Simulation summary

With DFT (r2SCAN), we obtain for ScHf2B6 in P6/mmm, hexagonal an absorption of a small sphere in water (400 to 700 nm) of 12 μm²/μm³ and an absorption of a small sphere in water (700 to 1350 nm) of 9.3 μm²/μm³.

Calculations on La2Pd2Si3 in Cmcm, orthorhombic with DFT (r2SCAN) yield an absorption of a small sphere in water (400 to 700 nm) of 15 μm²/μm³ and an absorption of a small sphere in water (700 to 1350 nm) of 5.8 μm²/μm³.